Calculated properties

According to DFT-HSE06, cubic Ra$_{2}$CdSeO$_{6}$ in Fm-3m, #225 has a softest optical mode frequency at q = 0 (negative if unstable) of 97.97 cm⁻¹. At the r2SCAN+U level, monoclinic Rb$_{3}$Ba$_{2}$UO$_{6}$ in C2/m, #12 shows an effective mass m$_{n}$* for electrons 12° away from [101] of 1.7 mₑ, an effective mass m$_{n}$* for electrons 14° away from [10−1] of 3.5 mₑ and a m$_{e}$* along b of 5.2 mₑ. According to DFT-r2SCAN, orthorhombic Mg$_{2}$NiIr$_{2}$Si in Cmcm, #63 has a formation energy of -0.6 eV per atom. According to r2SCAN+rVV10 with HSE06 band edges, chalcopyrite CuBS$_{2}$(110)/rhombohedral MoS$_{2}$(0001) has a VBO (CuBS$_{2}$ relative to MoS$_{2}$) of -0.36 eV and a CBO (CuBS$_{2}$ relative to MoS$_{2}$) of 0.96 eV. According to PET-MAD-S 1.6 (machine-learned potential), orthorhombic Ba$_{2}$CaTi$_{3}$F$_{18}$ in Immm, #71 has a formation energy of -3.9 eV per atom. At the r2SCAN+SOC level, MgMn2AuN in P4/mmm shows a MAE/V of 2.92 MJ/m³ and a magnetocrystalline anisotropy energy of 0.63 meV per magnetic atom. At the r2SCAN+rVV10 level, Al4Se3S3 in P1 shows an orientationally averaged effective hole mass (harmonic average) of 1.157 mₑ and a mixing energy relative to Al$_{2}$Se$_{3}$ and Al$_{2}$S$_{3}$ in the Cc structure of 5.731 meV/atom. At the r2SCAN+SOC level, holes in monoclinic titanium pyroarsenate (TiAs$_{2}$O$_{7}$) in C2/c, #15 shows a Seebeck coefficient S at T = 600 K and doping concentration 1e+18 cm⁻³ of 762 μV/K, a Seebeck coefficient S at T = 600 K and doping concentration 1e+19 cm⁻³ of 564 μV/K, a Seebeck coefficient S at T = 600 K and doping concentration 1e+20 cm⁻³ of 366 μV/K and a Seebeck coefficient S at T = 600 K and doping concentration 1e+21 cm⁻³ of 173 μV/K. At the DFT-r2SCAN level, Nb6VCr in I4/mmm shows an unscreened plasma energy of the conduction electrons of 5.42 eV, a minimum unscreened plasma energy over polarizations of 4.42 eV, a first (lowest) plasmon energy of 11.12 eV, a plasmonic quality factor −ε$_{1}$/ε$_{2}$ at 633 nm of 0.16, a fraction of incident sunlight absorbed by an opaque specimen of 32 % and a visible light transmittance of a 10 nm film of 17 %. At the DFT-r2SCAN level, Bi2NiMnO6 in P21/c shows a mean atomic volume of 12 Å3/atom. At the DFT-PBEsol level, a neutral Si-on-Sn antisite (next to 1 Ge, 2 Si and 1 Sn) in Sn2Ge5Si in Cm (32-atom cell) (remark: doubtful: it relaxed to a cell whose proportions differ from the given one's by over 8%) shows a N(E) within ~0.4 eV of E$_{F}$ of 0.072 states/eV per atom. At the DFT-HSE06 level, Pt in place of Co at the interface of CoSi2(110) on Si(110) (1.59×10¹⁴ per cm²) (remark: an idealized interface; the same calculation in r2SCAN failed its lab check) shows a change in n-type Schottky barrier height (doped − undoped) of -0.01 eV. According to DFT-r2SCAN, a neutral Zn vacancy in Hf2Zn in I4/mmm (Zn-rich) has a formation energy before geometry optimization of 1.77 eV. According to r2SCAN+U, KMgUCl6 in P-31c has an energy offset ΔE to the next same-spin valence band of 0.00 eV. At the r2SCAN+rVV10 with HSE06 band edges level, C on As's site in In7AlAs8 in F-43m (site 16e at 0.88 0.88 0.88, in the growth that favours it most) shows a formation energy ΔE$_{f}$ with the Fermi level at the center of the bandgap of 2.45 eV. At the DFT-r2SCAN level, La3BiO2 in I4/mmm shows a formation energy of -2.4 eV per atom. According to DFT-r2SCAN, orthorhombic manganese aluminum germanide (MnAlGe) in Pnma, #62 has a u$_{rms}$(Mn) along a at 298 K of 0.080 angstrom, a √⟨u_b²⟩ of Mn at 298 K of 0.078 angstrom, a r.m.s. amplitude of thermal vibration of Mn along the c-axis at T = 298 K of 0.076 angstrom, a u$_{rms}$(Al) along a at 298 K of 0.093 angstrom, a √⟨u_b²⟩ of Al at 298 K of 0.091 angstrom and a r.m.s. amplitude of thermal vibration of Al along the c-axis at T = 298 K of 0.083 angstrom. According to r2SCAN+rVV10, Sr3As2O in Pbam has a mean atomic volume of 24 Å3/atom. According to DFT-r2SCAN, monoclinic Y$_{2}$MgF$_{8}$ in C2/m, #12 has a K$_{0}$ of 96 GPa. At the r2SCAN with HSE06 band edges level, the point defect N$_{O}$ in monoclinic SrGaTaO$_{5}$ in C2/c, #15 (8f position, fractional coordinates 0.1, 0.2, 0.6, synthesis conditions most favouring the defect) shows a formation energy E$_{f}$ of the defect with charge +3 for a Fermi level at the top of the valence band of -1.48 eV, a formation energy E$_{f}$ of the defect with charge +2 for a Fermi level at the top of the valence band of -0.39 eV, a formation energy E$_{f}$ of the defect with charge 0 for a Fermi level at the top of the valence band of 2.87 eV and a formation energy E$_{f}$ of the defect with charge -1 for a Fermi level at the top of the valence band of 4.86 eV. At the HSE06+SOC level, holes in cubic calcium scandate (CaSc$_{2}$O$_{4}$) in Fd-3m, #227 shows a Seebeck coefficient S at T = 900 K and doping concentration 1e+18 cm⁻³ of 857 μV/K, a Seebeck coefficient S at T = 900 K and doping concentration 1e+19 cm⁻³ of 659 μV/K, a Seebeck coefficient S at T = 900 K and doping concentration 1e+20 cm⁻³ of 460 μV/K and a Seebeck coefficient S at T = 900 K and doping concentration 1e+21 cm⁻³ of 262 μV/K. At the DFT-PBEsol level, orthorhombic Ti$_{2}$Ru$_{2}$C$_{3}$N in Cmmm, #65 shows a computed energy band gap of 0.0 eV. At the EAM (force field) level, Ta2CoAl3 in R-3m (remark: doubtful: it relaxed to a cell whose proportions differ from the given one's by over 8%) shows a K$_{0}$ of 126 GPa. According to r2SCAN+rVV10 shifted to the HSE06 gap, Tl3Y2NpS6 in C2/m has an index of refraction at 589 nm for light polarized perpendicular to the ab-plane of 2.74, a 589 nm refractive index along an indicatrix axis inclined at 30° to b of 2.86 and a RI at 589 nm (vibration direction 30° from a) of 2.87. At the DFT-r2SCAN level, tetragonal MgPd$_{2}$In in P4/mmm, #123 shows an absorption cross section per particle volume (C$_{abs}$/V) for a small sphere immersed in water, 400 to 700 nm of 36 μm²/μm³ and an absorption cross section per particle volume (C$_{abs}$/V) for a small sphere immersed in water, 700 to 1350 nm of 1.8 μm²/μm³. At the r2SCAN+U level, triclinic Mn$_{3}$Cr$_{2}$V(PO$_{4}$)$_{6}$ in P1, #1 shows a modulus of rigidity of 49.6 GPa, an E-modulus of 133 GPa, a negative ratio of transverse to axial strain of 0.34, a mass density of 3.49 g/cm³, a bulk modulus under hydrostatic loading of 138 GPa and a universal elastic anisotropy (A$_{U}$) of 0.29. At the DFT-r2SCAN level, hexagonal Sc$_{5}$ZrSn$_{3}$ in P6$_{3}$/mcm, #193 shows an absolute value of the spin moment μ$_{S}$ at the Zr site (SOC included) of 0.26 μ_B and a spin contribution to the total magnetic moment with SOC of 4.14 μB per formula unit. At the DFT-PBEsol level, Ta2CN in P3m1 shows a mean atomic volume of 13 Å3/atom. At the r2SCAN+rVV10 level, rhombohedral Cs$_{8}$AmO$_{6}$ in R-3, #148 shows an energy offset ΔE to the next same-spin valence band of 0.32 eV. According to r2SCAN and r2SCAN+rVV10, WMo2Te6 in P-6m2 has a static relative permittivity of 15. At the DFT-r2SCAN level, tetragonal Ca$_{5}$Ag$_{3}$ in I4/mcm, #140 shows a net spin moment of 0.0 Bohr magnetons per atom. At the DFT-r2SCAN level, orthorhombic BaHfWO$_{6}$ in Cmmm, #65 shows a mean atomic volume of 18 Å3/atom.